Computed values

Crystal & Space group & Functional & Result \\
\hline
Au & R-3m & PET-OMat-S (machine-learned potential) & volume of the unit cell (hexagonal axes) 161.7 Å³; number of atoms in the cell 9 \\
hexagonal Ag2PbSnO4 (silver lead tin oxide) & P-6m2, hexagonal & GGA-PBEsol & unit cell volume (8 atoms) 131.6 Å³ \\